PBEsol run on BiLu2Te (R-3m, No. 166) finished: DOS near E_F (about ±0.2 eV) = 0.399 states/eV per atom, mean magnitude of the group velocity on the Fermi surface = 6.493 10⁵ m/s, Hill shear modulus = 34.88 GPa, modulus of elasticity (Hill average) = 88.98 GPa, elastic stiffness c11 = 110.9 GPa, elastic stiffness c12 = 34.01 GPa
SCAN+rVV10 run on In4IrSc5 (P4/mmm, No. 123), +0.5% biaxial strain in the (001) plane finished: DOS near E_F (about ±0.2 eV) = 0.739 states/eV per atom
AM05 run on TiNbMoGa (P4mm) finished: DOS near E_F (about ±0.2 eV) = 0.428 states/eV per atom, mean magnitude of the group velocity on the Fermi surface = 3.315 10⁵ m/s
WC run on Sn2NiCu2Ag3 (R3m, No. 160) finished: DOS near E_F (about ±0.2 eV) = 0.341 states/eV per atom
AM05 run on Cu7Zn (Fm-3m, No. 225) finished: DOS near E_F (about ±0.2 eV) = 0.293 states/eV per atom
PBEsol run on In6Y, (100) film, about 10 Å thick (remark: doubtful) finished: DOS near E_F (about ±0.2 eV) = 0.534 states/eV per atom
optB88-vdW run on ordered PdIn0.5Al0.5 (P4/mmm, No. 123) finished: DOS near E_F (about ±0.2 eV) = 0.339 states/eV per atom, mean magnitude of the group velocity on the Fermi surface = 8.459 10⁵ m/s
PBEsol run on AgMn2GaTe4 (I-42m), on the lattice of AgZn2GaTe4 finished: DOS near E_F (about ±0.2 eV) = 0.243 states/eV per atom, DOS spin polarization near E_F = -16.90 %, maximum site-projected spin moment = 4.220 μ_B
r²SCAN run on PbSiP2 (I-42d), on the lattice of CdSiP2 finished: DOS near E_F (about ±0.2 eV) = 0.231 states/eV per atom
r²SCAN run on MnCrCaP2 (I-4m2, No. 119), +3% biaxial strain in the (100) plane, other dimensions held finished: DOS near E_F (about ±0.2 eV) = 0.511 states/eV per atom, DOS spin polarization near E_F = -24.45 %, maximum site-projected spin moment = 2.749 μ_B
SOGGA run on Co6MoNb (P4/mmm, No. 123) finished: DOS near E_F (about ±0.2 eV) = 1.025 states/eV per atom, DOS spin polarization near E_F = -15.17 %, maximum site-projected spin moment = 0.916 μ_B
vdW-DF3-opt2 run on Cu2Ag2Ir3 (I4mm, No. 107) finished: DOS near E_F (about ±0.2 eV) = 0.731 states/eV per atom
r2SCAN+rVV10 run on Ge2TiSe2Te2 (C2/m, No. 12) (remark: doubtful: the cell's symmetry or starting geometry may have kept it from a lower structure) finished: DOS near E_F (about ±0.2 eV) = 0.273 states/eV per atom
LDA run on PdLaGe2Si (I4mm, No. 107), +2% biaxial strain in the (100) plane finished: DOS near E_F (about ±0.2 eV) = 0.255 states/eV per atom, direction-averaged in-plane stress σ_ip (positive for tension) = 2.781 GPa
PBEsol run on Al2CuRuCo (P4mm, No. 99), +5.4% shear strain between [001] and [100] finished: DOS near E_F (about ±0.2 eV) = 0.701 states/eV per atom, E_strain = 14.86 meV/atom, τ = 7.194 GPa
LDA+U run on TiO3 (P6_3/mmc, No. 194) finished: DOS near E_F (about ±0.2 eV) = 0.247 states/eV per atom